{"compound": "CoFe2Ni", "space_group": "P4/mmm, #123", "method": "GGA-PBEsol", "magnetic moment [μB per formula unit]": 7.17}
{"compound": "Lu(SeO3)F", "space_group": "P-1", "method": "r²SCAN", "magnetic moment [μB per formula unit]": 0.00}
{"compound": "In4La3Pt4", "space_group": "Immm, #71", "method": "r²SCAN", "magnetic moment [μB per formula unit]": 0.00}
{"compound": "Cu2Hg3S4", "space_group": "P21/c, #14", "method": "r²SCAN", "magnetic moment [μB per formula unit]": 0.00}
{"compound": "O3SrTc", "space_group": "Pnma, #62", "method": "r²SCAN", "magnetic moment [μB per formula unit]": 0.00}
{"compound": "Heusler MnCo2Si", "space_group": "Fm-3m", "method": "GGA-PBE", "magnetic moment [μB per formula unit]": 5.0}
{"compound": "Co2FePd2Pt4", "space_group": "Cm, #8", "method": "BEEF-vdW", "remark": "another spin order may be lower", "magnetic moment [μB per formula unit]": 8.75}
{"compound": "Cs2UI6", "space_group": "P-3m1", "method": "HSEsol", "remark": "another spin order may be lower", "magnetic moment [μB per formula unit]": 2.00}
{"compound": "CaFe2O4-type CaO4V2", "method": "r²SCAN", "magnetic moment [μB per formula unit]": 0.00}
{"compound": "As2Mn", "space_group": "Pnnm, #58", "method": "r²SCAN", "magnetic moment [μB per formula unit]": 0.00}
{"compound": "Ba2(SO4)2·H2O", "space_group": "P3121, #152", "method": "r²SCAN", "magnetic moment [μB per formula unit]": 0.00}
{"compound": "BaBe3KP3", "space_group": "P4/nmm, #129", "method": "r2SCAN+rVV10", "magnetic moment [μB per formula unit]": 0.00}
{"compound": "FeRuSc2Te6", "space_group": "Pmn21, #31", "method": "r2SCAN+rVV10", "magnetic moment [μB per formula unit]": 0.00}
{"compound": "Ba3In2Sn2", "space_group": "Immm, #71", "method": "r²SCAN", "magnetic moment [μB per formula unit]": 0.00}
{"compound": "Ba5Bi2P", "space_group": "C2/c, #15", "method": "r2SCAN+rVV10", "magnetic moment [μB per formula unit]": 0.98}
{"compound": "AsS4Y5", "space_group": "Immm, #71", "method": "r²SCAN", "magnetic moment [μB per formula unit]": 0.00}
{"compound": "TaVS5", "space_group": "Pm", "method": "SCAN", "magnetic moment [μB per formula unit]": 0.05}
{"compound": "Nb2O10Ti3", "space_group": "P42/mnm, #136", "method": "r2SCAN+U", "magnetic moment [μB per formula unit]": 0.00}
{"compound": "AlBO3", "space_group": "P21/c, #14", "method": "r²SCAN", "magnetic moment [μB per formula unit]": 0.00}
{"compound": "Co3Ni4Pt", "space_group": "Cm, #8", "method": "HSE", "remark": "another spin order may be lower", "magnetic moment [μB per formula unit]": 9.55}
{"compound": "NV", "space_group": "R-3m, #166", "method": "GGA-PBEsol", "magnetic moment [μB per formula unit]": 0.00}
{"compound": "Mg15Se11Te4", "space_group": "P3m1, #156", "method": "r²SCAN", "magnetic moment [μB per formula unit]": 0.00}
{"compound": "Li4PbO4", "space_group": "Cmcm", "method": "r²SCAN", "magnetic moment [μB per formula unit]": 0.00}
{"compound": "C2InNb4", "space_group": "Cmcm, #63", "method": "r²SCAN", "magnetic moment [μB per formula unit]": 0.00}